First-principles data

| crystal | symmetry | system | method | binding energy of one added H atom [eV] | volume that one added H atom takes up [Å³] | change of the cell's net moment with one H atom added [μB] |
|---|---|---|---|---|---|---|
| Al4Co | Cmmm, orthorhombic | H_i | DFT (r2SCAN) | -0.31 | 2.4 | 0.00 |
| AlMnBO4 | Pnma, orthorhombic | H_i | r2SCAN+U | -2.19 | 1.6 | 1 |